At the r²SCAN level, NiAs-type CrTe (P63/mmc) shows a unit cell volume of 95.00 Å³, a number of atoms in the cell of 4 and a volume per atom of 23.75 Å³.

At the r²SCAN+rVV10 level, HfSbPS6 (P-1) shows a volume of the unit cell of 432.5 Å³ and a number of formula units Z of 2.

At the rVV10 level, I (I4/mmm, #139) shows a cell volume V of 79.63 Å³ and a number of atoms in the cell of 2.

At the r²SCAN+U+rVV10 level, V₂WO₇ (Imm2, #44) shows a unit cell volume (Z = 6) of 736.2 Å³.

According to r²SCAN+D3(BJ), C₆H₁₆O₄P₂ (P-1, #2) has a unit cell volume (28 atoms) of 242.0 Å³ and a volume per atom of 8.641 Å³.

According to r²SCAN+D3(BJ), Al₄Se₃S (P3m1, #156) has a unit cell volume of 192.3 Å³ and a number of formula units Z of 1.

According to r²SCAN, LuB₂C (Pbam, #55) has a conventional cell volume (16 atoms) of 161.3 Å³.

According to MACE-MPA-0+D3(BJ) (machine-learned potential), Cu₂ClI (P4mm, #99) has a unit cell volume of 85.47 Å³, a number of formula units Z of 1 and a volume per atom of 21.37 Å³.

At the MACE-MPA-0 (machine-learned potential) level, Ag₂ZnSnSTe₃ (Cm, #8) shows a volume of the conventional unit cell (16 atoms) of 487.1 Å³ and a volume per atom of 30.44 Å³.

At the GGA-PBE level, zincblende GaAs shows a volume of the unit cell of 189.7 Å³ and a number of atoms in the cell of 8.

At the r²SCAN level, MgScTi₄Ni₆ (I4/mmm, #139) shows a cell volume V of 336.2 Å³ and a number of atoms in the cell of 24.

At the r²SCAN level, Na₅Mg₆Zn₄Al₅S₂₀ (Cm, #8) shows a volume of the conventional unit cell of 1602 Å³ and a number of formula units Z of 2.

According to r²SCAN, CaHfPd₆ (P4/mmm, #123) has a cell volume of 131.6 Å³ and a number of atoms in the cell of 8.

At the PET-MAD-S 1.6+D3(BJ) (machine-learned potential) level, Bi₃Te₂Se (P3m1, #156) shows a volume of the conventional unit cell of 396.7 Å³ and a number of atoms in the cell of 12.

According to PET-MAD-S 1.6+D3(BJ) (machine-learned potential), CdSnO₂ (P2₁/m, #11) has a unit cell volume (8 atoms) of 133.6 Å³.

According to vdW-DF-C09, paraguanajuatite (Bi₂Se₃) has a cell volume (hexagonal axes, 15 atoms) of 429.7 Å³.

According to GGA-PBEsol, Sr₂TiPbO₆ (Fm-3m, #225) has a volume of the conventional unit cell of 532.8 Å³ and a number of formula units Z of 4.

According to Stillinger-Weber (force field), Zn2SeTe (P-4m2) has a unit cell volume (4 atoms) of 102.6 Å³.

At the r²SCAN level, Cu2GeTe3 (Cc) shows a cell volume V (24 atoms) of 643.2 Å³.

At the GGA-PBEsol level, PbGeSi4 (Imm2) shows a unit-cell volume (Z = 2) of 278.1 Å³ and a volume per atom of 23.18 Å³.

According to revPBE, CsCdInTe₃ (C2/c, #15) has a cell volume V (96 atoms) of 4303 Å³.

According to r²SCAN, CsZnP (P6₃/mmc, #194) has a unit-cell volume (Z = 2) of 169.9 Å³.

At the r²SCAN level, Y₇Pd₈PtBi₈ (R3m, #160) shows a unit cell volume (hexagonal axes, 72 atoms) of 1791 Å³ and a volume per atom of 24.87 Å³.

At the r²SCAN+rVV10 level, PtSi₂As₂ (P2₁, #4) shows a unit cell volume of 182.6 Å³ and a number of atoms in the cell of 10.